DFT results

According to MACE-MPA-0 (machine-learned potential), AlCu2Mg2 (space group Immm) has a lowest q = 0 optical phonon frequency ν_opt (minus sign if imaginary) of 89.66 1/cm. At the r2SCAN level, EuGa3B4O12 (space group C2) shows a 300 K effective density of valence-band states N_V of 7e+19 cm^-3, a separation of the two highest valence bands in the VBM spin channel of 0.20 eV and an energy separation between the spin-up and spin-down valence-band maxima of 0.13 eV. According to r2SCAN+rVV10 with HSE06 band edges, TiN(001) on BeO(10−10) has an electron barrier height of 4.25 eV. At the r2SCAN+U level, PuMgK2Cl6 (space group P2_1/c) shows a net magnetic moment μ of 0.60 Bohr magnetons per atom. According to r2SCAN, In4PdRh3 (space group R-3m) has an average atomic basin volume of rhodium from Bader analysis of 18.3 Å^3, an average atomic basin volume of palladium from Bader analysis of 17.7 Å^3 and an average atomic basin volume of indium from Bader analysis of 15.3 Å^3. At the HSE06 + spin-orbit coupling level, Ga0.75In0.25As/Al0.4375Ga0.5625As0.75Sb0.25, pseudomorphic on GaAs(001) shows a conduction band offset (Al0.4375Ga0.5625As0.75Sb0.25 relative to Ga0.75In0.25As) of 0.574 eV, a valence band offset (Ga0.75In0.25As relative to Al0.4375Ga0.5625As0.75Sb0.25) of -0.071 eV, a calculated E_g(Ga0.75In0.25As) of 0.950 eV and a calculated E_g(Al0.4375Ga0.5625As0.75Sb0.25) of 1.453 eV. At the r2SCAN level, InHo2Ge2 (space group P4/mbm) shows a λ at the reflectance dip of 530 nm and a minimum reflectance of the dip of 49 %. According to r2SCAN, Pt6LaGe3Si (space group P-6m2) has a maximum ρλ over the transport axes of 49.9 ×10⁻¹⁶ Ω m². According to r2SCAN shifted to the HSE06 gap, Q-phase sodium niobate has a refractive index in the long-wavelength limit of 2.14, a high-frequency relative permittivity of 4.59, a n(589 nm) of 2.22, a long-wavelength birefringence of 0.069, a birefringence Δn at 589 nm of 0.084 and an Abbe number (ν_d) of 21. At the PBEsol level, Pb_{Al} (4-fold site) in dicalcium aluminate (Ca2Al2O5) (space group Fmmm) (1 in 8) shows a total magnetization of the cell of 1 μ_B and a maximum spin magnetic moment on a single atom of 0.208 μ_B. According to r2SCAN, Cr4MnZnS8 (space group F-43m) has a bandgap pressure coefficient α_P of -47.9 meV/GPa, a calculated change in band gap per unit volumetric strain of 4.35 eV, a calculated direct band gap deformation potential ∂E_g,dir/∂ln V of 4.35 eV, a logarithmic volume derivative of the magnetic moment of 0.43 and a bulk modulus B of 90.7 GPa. At the OFR2 level, MgYZn2Pb (space group I-4m2) shows a density of states N(E) averaged over approximately E_F ± 0.2 eV of 0.240 states/eV per atom. According to rev-vdW-DF2, ZrSeS (space group P3m1) has a calculated energy band gap of 0.47 eV. As measured, ZrSeS (P-3m1) has a band gap of 1.46 eV (single crystal, n-type, approximate). According to HSE06, In2GeSe (space group I-42d) (temperature: 300) has a lattice thermal conductivity along the most conductive direction at 300 K from the Boltzmann transport equation with HSE06 of 5.89 W/m·K, a HSE06-BTE average κ_lat at 300 K with no isotope scattering of 5.85 W/m·K, a four-phonon scattering rate normalized to the total rate for heat-carrying phonons at 300 K (BTE at the HSE06 level) of 15.5 %, a mean free path above which phonons carry half of the heat at 300 K (Boltzmann transport, HSE06) of 110.5 nm, a phonon thermal conductivity along a at 300 K from the BTE with HSE06 force constants of 5.89 W/m·K and a κ_L along b at 300 K (BTE, HSE06) of 5.89 W/m·K. At the r2SCAN level, Y2Ga5 (space group C2/m) shows an unscreened free-carrier plasma energy ħω_p of 3.46 eV, a smallest eigenvalue of the unscreened plasma frequency tensor of 3.05 eV, a lowest plasmon energy ħω_pl of 14.28 eV, a percentage of solar radiation absorbed by an opaque slab of 45 %, a visible light transmission (VLT) through a 10 nm film of 19 % and an energy width ΔE of the hyperbolic window of 0.00 eV. At the r2SCAN level, Sn2Ca6Ge (space group P-62m) shows an average atomic basin volume of calcium from Bader analysis of 17.1 Å^3, an average atomic basin volume of tin from Bader analysis of 60.2 Å^3 and an average atomic basin volume of germanium from Bader analysis of 54.3 Å^3. At the r2SCAN level, CuSrTeO6 (space group P-31m) shows a theoretical density of 4.909 g cm⁻³, a mean nearest-neighbour distance of 1.993 angstrom, a unit-cell edge length a of 5.252 angstrom and a c of 10.62 angstrom. According to r2SCAN, Ga6Pt2Pd (space group P-3m1) has a λ at the reflectance dip of 430 nm and a minimum reflectance of the dip of 36 %. According to r2SCAN, BeGeP2 (space group I-42d) has an abs(C_Q) for Ge of 1.37 MHz, a highest-frequency Ge NQR line of 0.229 MHz, an EFG V_zz (P) of -8.67 ×10²¹ V/m² and a phosphorus electric field gradient (EFG) asymmetry parameter of 0.69. At the r2SCAN+rVV10 level, La2SrSbN (space group P4/mmm) shows a plasma frequency ω_p of 4.37 eV, a Fermi velocity v_F (rms) of 5.55 ×10⁵ m/s, a ρ·λ of 14.7 ×10⁻¹⁶ Ω m², an ω_p,min of 4.34 eV, a maximum plasma energy ħω_p of 4.38 eV and a product of resistivity and electron mean free path along the most favourable axis of 14.5 ×10⁻¹⁶ Ω m². At the HSE06 level, ordered Si0.5Ge0.5 (space group P6_3mc) (-0.5% biaxial strain in the (10-10) plane) shows an average volume per atom of 21.2 Å³ per atom. According to r2SCAN, Al5Zn2Ca (space group Immm) has a shear modulus of 33.6 GPa, an E of 87.2 GPa, a ν of 0.30, a theoretical density of 3.47 g cm⁻³, a bulk modulus B of 69.2 GPa and a universal anisotropy index (5G_V/G_R + K_V/K_R − 6) of 0.34. According to PBEsol, Ni2Pt5Si2Ge2 (space group P3m1) has a heat of formation of -0.44 eV atom⁻¹. According to r2SCAN+rVV10, K2Hf2S5 (space group C2/c) has a heat of formation of -1.73 eV atom⁻¹.